Simulation summary

crystal  symmetry  method  result
Ba₂PN₃  Cmcm  r2SCAN  unit cell volume 412.8 Å³; number of formula units Z 4
CoBaN  Pnma  r2SCAN  volume of the unit cell (Z = 4) 249.2 Å³
Ag2BiNbO6  R-3  PBE  volume of the unit cell (hexagonal axes) 394.8 Å³; number of formula units Z 3
Ag₂KPS₄  I4̄2m  PBE  volume of the conventional unit cell (Z = 2) 375.5 Å³
ordered ReSe₁.₅S₀.₅  P1̄  r2SCAN+rVV10  cell volume 244.4 Å³; number of atoms in the cell 12
Cd4STe3  Pm  PET-OMAD-S (machine-learned potential)  cell volume 253.1 Å³; number of formula units Z 1
AlB5O  C2/m  r2SCAN  unit cell volume 242.0 Å³; number of atoms in the cell 28
Cu₂FeCa₃O₆  C2/m  AM05  unit cell volume (24 atoms) 281.9 Å³; volume per atom 11.75 Å³
Hf2GaBi3  P-4m2  r2SCAN  conventional cell volume (Z = 1) 144.6 Å³
La2Hf2O7  C2/m  PBEsol  cell volume 389.1 Å³; number of atoms in the cell 22; volume per atom 17.69 Å³
KIrTe2  C2/m  r2SCAN  cell volume V (8 atoms) 225.7 Å³
AgScBr₄  P2/m  PET-MAD-S 1.6+D3(BJ) (machine-learned potential)  cell volume (6 atoms) 170.0 Å³
In₂Ge₂O₇  P4₃2₁2  r2SCAN  volume of the conventional unit cell 532.1 Å³; number of atoms in the cell 44; volume per atom 12.09 Å³
SrPbC₂O₆  R3m  r2SCAN  unit cell volume (hexagonal axes, Z = 3) 389.4 Å³
PdCo  Cmmm  EAM (force field)  volume of the conventional unit cell 210.7 Å³; number of formula units Z 8; volume per atom 13.17 Å³
SnHf₃O₈  P4̄3m  PET-OMAD-S (machine-learned potential)  cell volume V (12 atoms) 130.9 Å³; volume per atom 10.91 Å³